Computed values

## Li4Ca(BO3)2 in Pnnm, Ca vacancy
r2SCAN with HSE06 band edges results
remark: further charges may be stable
ZPL (e⁻ capture at q = -1): 4.22 eV
lattice reorganization energy λ (e⁻ capture, initial q = -1): 1.52 eV
average phonon energy for electron capture in charge state -1: 94 meV
lower-bound Huang-Rhys factor for capture of an electron by the defect with charge -1: 16.2
classical electron capture barrier ΔE<sub>b</sub> (initial charge -1): 1.20 eV
PL band maximum ħω_max for radiative capture of a CBM electron in charge state -1: 2.70 eV

## ZnCdSe<sub>2</sub> in P3m1, #156, Se<sub>Cd</sub> defect
r2SCAN+rVV10 with HSE06 band edges results
remark: further charges may be stable
ZPL (e⁻ capture at q = +1): 1.22 eV
lattice reorganization energy λ (e⁻ capture, initial q = +1): 0.49 eV
average phonon energy for electron capture in charge state +1: 21 meV
lower-bound Huang-Rhys factor for capture of an electron by the defect with charge +1: 23.2
classical electron capture barrier ΔE<sub>b</sub> (initial charge +1): 0.28 eV
PL band maximum ħω_max for radiative capture of a CBM electron in charge state +1: 0.74 eV

## SnAl<sub>4</sub>O<sub>7</sub> in Pmn2<sub>1</sub>, #31, F<sub>O</sub> defect, Wyckoff position 4b at (0.15, 0.2, 0.66)
r2SCAN with HSE06 band edges results
ZPL (h⁺ capture at q = 0): 3.68 eV
relaxation energy E<sub>rel</sub> (hole capture, initial charge 0): 1.60 eV
⟨ħω⟩ (h⁺ capture, initial q = 0): 46 meV
lower bound on the electron–phonon coupling strength (Huang–Rhys S) for hole capture at defect charge 0: 35.2
classical activation barrier to radiationless hole capture at a centre of charge 0: 0.68 eV
E<sub>em</sub> (radiative h⁺ capture, initial charge 0): 2.08 eV

## AlF<sub>3</sub> in P4/nmm, #129, Cl<sub>F</sub> defect, 8j site at (0.12, 0.12, 0.09)
r2SCAN with HSE06 band edges results
ZPL (e⁻ capture at q = +1): 8.18 eV
lattice reorganization energy λ (e⁻ capture, initial q = +1): 1.65 eV
average phonon energy for electron capture in charge state +1: 63 meV
lower-bound Huang-Rhys factor for capture of an electron by the defect with charge +1: 26.4
PL band maximum ħω_max for radiative capture of a CBM electron in charge state +1: 6.52 eV